Computed values

We ran r²SCAN+rVV10 on C9H12ClN [P-1] and found that its distance to the next valence band is 0.00 eV.
We ran r²SCAN+rVV10 with HSE06 band edges on a tetragonal silver aluminum telluride (101)/tetragonal InGaSb2 (100) [zincblende (110)] heterostructure and found that its valence offset (film less substrate) is -0.78 eV and its conduction offset (film less substrate) is 1.07 eV.
When K4Tl4Al6Si6O24ClF [P23] is calculated with r²SCAN, the shear modulus is 31 GPa and the Young's modulus is 82 GPa.
We ran HSEsol on Mg4Be3ZnH16 [Pm] and found that its volume is 9 Å³/atom.
When GaNi6Sb [P4/mmm] is calculated with r²SCAN, the states at the Fermi level per eV per atom of its element (Ni 3d) is 0.77, the states at the Fermi level per eV per atom of its element (Ga 4s) is 0.003, the states at the Fermi level per eV per atom of its element (Ga 4p) is 0.054, the states at the Fermi level per eV per atom of its element (Sb 5s) is 0.002 and the states at the Fermi level per eV per atom of its element (Sb 5p) is 0.11.
When CuAg2Au5 [I4/mmm] is calculated with r²SCAN, the elastic constant (C11) is 161 GPa, the elastic constant (C12) is 130 GPa, the elastic constant (C13) is 127 GPa, the elastic constant (C33) is 166 GPa, the elastic constant (C44) is 38.5 GPa and the elastic constant (C66) is 40.3 GPa.
We ran r²SCAN + SOC on BeCu2GeTe4 [I-4] (remark: The undoped crystal's own electrons and holes change the coefficient by 10 μV/K or more up to 10¹⁹ per cm³ at 300 K, up to 10²⁰ at 600 K and up to 10²⁰ at 900 K, and the second set's often at heavier doping and lower temperature too. Those values, of which some even have their sign reversed, hang on the gap, and on giving electrons and holes the same relaxation time. r2SCAN usually makes a gap too narrow. HSE06 gives these bands a gap of 0.52 eV) and found that its undoped conductivity over relaxation time (a, 300 K) is 0.60 ×10¹⁸ per Ω m s, its undoped conductivity over relaxation time (a, 600 K) is 2.4 ×10¹⁸ per Ω m s, its undoped conductivity over relaxation time (a, 900 K) is 5.1 ×10¹⁸ per Ω m s, its undoped conductivity over relaxation time (c, 300 K) is 0.62 ×10¹⁸ per Ω m s, its undoped conductivity over relaxation time (c, 600 K) is 2.4 ×10¹⁸ per Ω m s and its undoped conductivity over relaxation time (c, 900 K) is 5.0 ×10¹⁸ per Ω m s.
When Rh2SrZn2 [I4/mmm] is calculated with r²SCAN, the states at the Fermi level is 0.54 per eV per atom.
When AsBi2I3Sr6 [C2/m] is calculated with r²SCAN+rVV10, the nearest neighbours (Sr–As) is 3.10 Å, the nearest neighbours (Sr–Bi) is 3.27 Å and the nearest neighbours (Sr–I) is 3.52 Å.
When Cu23MnO24 [P-1] is calculated with r²SCAN+U, the formation energy is -0.8 eV/atom.
When FeIr4Ti5 [P4/mmm] is calculated with r²SCAN, the mean Bader charge (Ti) is 1.48 e, the mean Bader charge (Fe) is -1.15 e and the mean Bader charge (Ir) is -1.57 e.
When Zr3Fe [C2/m] is calculated with r²SCAN, the log moment slope with log volume is 2.24 and the hydrostatic bulk modulus is 99.0 GPa.